Computed values

Q: What does HSE06 give for SrHfO3 (strontium hafnate) (Cmcm, no. 63) (uniaxially strained by -1% along [100])?
A: The maximum first-shell bond length around oxygen is 2.071 Å and the avg. transverse strain εT is 0.197 %.

Task: estimate the r2SCAN result for Ti3NiPd3 (C2/m, no. 12).
Answer: principal EFG component Vzz at the Ni site 4.97 ×10²¹ V/m², asymmetry parameter of the electric field gradient at Ni 0.86, magnitude of the Ni quadrupole coupling constant 19.5 MHz and max. NQR freq. (Ni) 10.9 MHz

Task: estimate the r²SCAN+rVV10 result for Cs2HfSe3 (Cmcm, no. 63).
Answer: VB1–VB2 splitting 0.07 eV

Task: estimate the r2SCAN result for La2Cu2Ga (Cmmm, no. 65).
Answer: g(EF) 0.67 per eV per atom

Q: What does r2SCAN give for Zr3Ti6CN2 (C2/m, no. 12) ((001) in-plane biaxial strain of +0.8%)?
A: The density of states N(E) averaged over approximately EF ± 0.4 eV is 0.658 states/eV per atom, the strain energy is 1.814 meV per atom and the mean in-plane stress σ∥ (positive = tensile) is 2.269 GPa.

Task: estimate the TASK result for Ba2CPNI2 (Cm, no. 8) (remark: doubtful).
Answer: hole conductivity effective mass (directional harmonic mean) 1.751 m₀

Experiment gives Ba3As2 (phase not stated) a density of 4.1 g/cm³ (288 K).
Q: What does r²SCAN+rVV10 give for Ba3As2 (barium arsenide) (R-3c, no. 167)?
A: The ΔE_hull is 76 meV per atom, the cohesive energy per atom is 3.84 eV per atom and the theoretical density is 4.30 g/cc.

Task: estimate the r²SCAN with HSE06 band edges result for v_Fe in orthorhombic iron(II) disulfide (remark: further charges may be stable).
Answer: unpaired-spin count for q = +2 2, unpaired-spin count for q = +1 3, unpaired-spin count for q = 0 2, unpaired-spin count for q = -1 1 and unpaired-spin count for q = -2 0.00

Task: estimate the r²SCAN+rVV10 result for CaAt2 (calcium astatide) (P-3m1, no. 164).
Answer: E_exf 11.6 meV Å⁻², E_exf per atom 69 meV per atom and IE (monolayer) 6.38 eV

Task: estimate the PBEsol result for HfTiTaN3 (I4mm, no. 107) (remark: without LO-TO splitting).
Answer: highest phonon wavenumber at q = 0 (without LO–TO splitting) 645 cm⁻¹

Task: estimate the optB88-vdW result for WOCl4 (tungsten(VI) oxytetrachloride) (I4, no. 79).
Answer: bulk modulus K 18 GPa

Task: estimate the DD-RSH-CAM result for O vacancy in Mg5ZnO6 (C2/m) (site 8j at 0.25 0.17 0.25) (remark: further charges may be stable).
Answer: (2+/+) charge transition level above the VBM 3.74 eV, (2+/+) charge transition level below the CBM 3.70 eV, (+/0) charge transition level above the VBM 4.55 eV and (+/0) charge transition level below the CBM 2.88 eV

Task: estimate the r2SCAN result for CaIn2Ga4 (Cmcm, no. 63).
Answer: V/N 22.3 Å3/atom

Task: estimate the r²SCAN+rVV10 result for C4H24B2MgN4 (P2_12_12, no. 18).
Answer: effective hole mass parallel to b 1.8 m₀, hole mass along the a-axis 4.3 m₀ and hole effective mass along the c axis 9.5 m₀

Q: What does HSE06 give for La2MgSiO6 (R-3, no. 148)?
A: The total magnetic moment per atom is 0.00 Bohr magnetons per atom.

Q: What does r2SCAN give for Sc3IrGa3Sn2 (P-62m)?
A: The n(Ga 4p) per atom summed over filled states is 2.3, the occupied Ga 4p band centre relative to EF is -4.12 eV, the n(Sn 5s) per atom summed over filled states is 1.3, the occupied Sn 5s band centre relative to EF is -8.36 eV, the n(Sn 5p) per atom summed over filled states is 3.1 and the occupied Sn 5p band centre relative to EF is -3.27 eV.

Task: estimate the AM05 result for BaPb2Te3 (P-3m1, no. 164).
Answer: min. optical phonon freq. at Γ (imag. as negative) 43.10 cm⁻¹

Task: estimate the r2SCAN result for Sr6ZrO8 (Fm-3m) (at 600 K).
Answer: frequency below which phonons contribute 50% of κL 53 cm⁻¹ and frequency below which phonons contribute 90% of κL 164 cm⁻¹

Task: estimate the mBEEF result for BaSrAg4Ge2Si2 (Amm2) (+1.5% biaxial strain in the (001) plane).
Answer: density of states N(E) averaged over approximately EF ± 0.2 eV 0.330 states/eV per atom

Q: What does r2SCAN give for B2NP (P3m1, no. 156) ((10-10) in-plane biaxial strain of +3%)?
A: The V/N is 9.2 Å3/atom.

Q: What does r²SCAN+rVV10 give for ZrSe4 (P4/mcc, no. 124)?
A: The total magnetic moment per atom is 0.00 Bohr magnetons per atom.

Task: estimate the r2SCAN result for LaNiSn2 (Cmcm, no. 63).
Answer: formation enthalpy -0.70 eV per atom

Q: What does r2SCAN give for Ba5Ru3O12 (Pnma, no. 62) (remark: With all its spins parallel, the crystal lies 29 meV per spin above this order in r2SCAN, which is far less than in the model. So its spins don't follow the model, and none of these values can be relied on)?
A: The paramagnetic Curie temperature θp is -261 K.

Q: What does PBEsol+DMFT give for Mn2CoIn (F-43m, no. 216) ((001) in-plane biaxial strain of -1.2%)?
A: The largest screened d-shell local moment in the paramagnetic phase is 3.243 Bohr magnetons and the max. instantaneous d moment is 3.472 Bohr magnetons.